DFT results

We ran DFT (r2SCAN) on Cu3CrF6 (I4/mmm) and found that its net magnetisation per formula unit is 0.00 μB. When orthorhombic Ga₄O₇Ra (Pnma) is calculated with DFT (r2SCAN), the net magnetisation per formula unit is 0.00 μB. When tetragonal DyLiSb₂ (P4/nmm) is calculated with DFT (r2SCAN) (remark: 4f moments left out), the net magnetisation per formula unit is 0.00 μB. When SrV2O5 (Pmmn) is calculated with DFT (r2SCAN), the net magnetisation per formula unit is 0.00 μB. We ran vdW-DF3-opt2 on orthorhombic AsOsP (Pmn2₁) and found that its net magnetisation per formula unit is 0.00 μB. When Ag24Mg7SnF48 (P-1) is calculated with DFT (r2SCAN) (remark: the magnetic order is undecided), the net magnetisation per formula unit is 6.00 μB. When monoclinic Al₂Ga₃InMn₆ (Cm) is calculated with DFT (LDA) (remark: another spin order may be lower), the net magnetisation per formula unit is 14.00 μB. We ran r2SCAN+rVV10 on rhombohedral AgBi₂Cs₄Rb (R3̄m) and found that its net magnetisation per formula unit is 0.00 μB.